Computed values

1. CaAu2P4 (calcium gold phosphide) (Fddd, orthorhombic): r²SCAN reflectance at 450 nm 38 %, reflectance at 550 nm 40 %, reflectance at 633 nm 38 %, reflectance at 650 nm 38 %
2. Fe-Co-Pt-Ni compound Fe2Co2PtNi (P-3m1, trigonal), (10-10) facet, slab thickness = 3.5 Å: MACE-MPA-0 (machine-learned potential) surface energy 2.1 J/m2
3. Ba2Cu2O5 (barium copper oxide) (Pna21, orthorhombic): r²SCAN heat of formation -1.7 eV atom⁻¹
4. La2Pd3AuSb4 (P-4m2): r²SCAN Drude plasma frequency 3.37 eV, vF,rms 5.50 ×10⁵ m/s, ρ·λ 25.8 ×10⁻¹⁶ Ω m², minimum plasma frequency 2.95 eV, largest principal value of ωp 3.56 eV, resistivity–mean free path product along the best axis 23.1 ×10⁻¹⁶ Ω m²
5. Sr6Ta5O18 (strontium tantalum oxide) (R-3, rhombohedral): r²SCAN B0 144 GPa
6. ordered Ge0.3Si0.7 (R3m, rhombohedral), ε_biax = +1.5% in the (0001) plane, all other strains zero: r²SCAN E_strain 6.568 meV per atom, mean in-plane stress σ∥ (positive = tensile) 3.252 GPa
7. Sr2(SeO4)F2 (C2/c, monoclinic): r²SCAN me* (4° from [001]) 0.61 m_0, electron effective mass along the b axis 0.68 m_0, electron effective mass m* along a direction tilted 4° from the reciprocal axis a* 0.72 m_0
8. C18H18Br2N2 (P21/c, monoclinic), N vacancy: r²SCAN+rVV10 with HSE06 band edges (remark: Its formation energy is below zero at every Fermi level, so either the crystal takes up this defect in bulk, or a competing phase that would limit it isn't listed) zero-phonon transition energy for electron capture by the q = +1 defect 3.14 eV, lattice relaxation energy for electron capture by the +1 charge state 0.39 eV, average vibrational quantum for electron capture by a centre of charge +1 51 meV, classical NMP barrier (e⁻ capture, initial charge state +1) 4.90 eV, luminescence peak if a centre of charge +1 captures an electron radiatively 2.76 eV, emission FWHM at 300 K for electron capture in charge state +1 0.38 eV
9. InSe(0001) (P63/mmc)/NbBO4(110) (I41/amd) heterojunction: r²SCAN+rVV10 with HSE06 band edges valence-band edge of InSe above that of NbBO4 3.55 eV, conduction-band edge of InSe above that of NbBO4 0.370 eV
10. MgPdPt2B (magnesium palladium platinum boride) (P4/mmm, tetragonal): r²SCAN volume 15 Å^3/atom
11. LaNb3Ga2B4 (lanthanum niobium gallium boride) (P2/c, monoclinic): r²SCAN volume 15 Å^3/atom
12. ZrSn2O6 (P-31m), at 600 K: r²SCAN lattice thermal conductivity (kL) 7.8 W/(m K), isotopically pure κph 7.9 W/(m K), lattice thermal conductivity κL for 100 nm grains 5.5 W/(m K), lattice thermal diffusivity (D_lat) 2.5 mm²/s, volumetric heat capacity at constant volume 3.14 MJ/(m³ K), heat-capacity-weighted anharmonic phonon linewidth as a percentage of frequency 2.6
13. Ba3P2Se8 (P-3m1, trigonal): r²SCAN+rVV10 shear modulus μ 17.9 GPa, Young's modulus E 46.0 GPa, Poisson coefficient 0.28, density ρ 4.88 g/cm³, bulk modulus 35.2 GPa, elastic anisotropy (universal index) 0.68
14. C10H8CdCl2N2 (Pban, orthorhombic): r²SCAN+rVV10 elastic stiffness constant C11 141 GPa, elastic stiffness constant C12 7.5 GPa, elastic stiffness constant C13 9.1 GPa, elastic stiffness constant C22 34.6 GPa, elastic stiffness constant C23 10.9 GPa, elastic stiffness constant C33 29.3 GPa
15. Cu-Mn-Ga compound Cu2MnGa (Fm-3m, cubic), up-up-down-down spin configuration: PBEsol max. atomic spin moment ms 3.422 Bohr magnetons, ΔE vs. the calculation with initially parallel spins 104.4 meV per Mn atom, N(E) within ~0.4 eV of EF 0.442 states/eV per atom
16. Ba3Sn4Ge2 (barium tin germanide) (C2/m, monoclinic): r²SCAN real part of the relative permittivity at 633 nm 13, ε″(633 nm) 18
17. CaAsSe3 (P1, triclinic), Si replacing As (site 1 of 2), 1-in-6 replacement: DD-r²SCANH (remark: doubtful) computed largest energy gap near the Fermi level 1.318 eV
18. Pt-Pd-Zn compound PtPd2Zn6 (C2/m, monoclinic): HISS volume 14 Å^3/atom
19. MgZn2In2Se6 (magnesium zinc indium selenide) (P1, triclinic), (100) biaxial strain, ε = -1%: revPBE0 computed direct gap Eg,dir 2.662 eV
20. ordered Mg0.5Hg0.5Se (P1, triclinic), for T = 300 K: r²SCAN+rVV10 cutoff frequency for 50% of the phonon heat transport 35 cm⁻¹, cutoff frequency for 90% of the phonon heat transport 104 cm⁻¹
21. copper titanate (CuTiO3) (P-1, triclinic), for T = 600 K: r²SCAN median group velocity of heat-carrying phonons along the direction of lowest thermal conductivity 1.9 km s⁻¹, median lifetime of the phonons responsible for heat conduction along the hardest heat-flow direction 3.3 ps
22. rubidium lead tribromide (RbPbBr3) (Pnma, orthorhombic): r²SCAN+rVV10 E(VB) − E(VB−1) 0.00 eV
23. GeSeS (Pmm2, orthorhombic), for T = 600 K: r²SCAN+rVV10 median phonon mean free path for heat conduction 16 nm, κ-weighted median phonon speed 3.6 km s⁻¹, median phonon scattering time for heat-carrying modes 4.8 ps
24. largely disordered Zr3Ni on an a-Al2O3 substrate, with 7 O/nm² at the interface: r²SCAN (remark: a learned potential made the glass) metal work function after separation from the dielectric 3.624 eV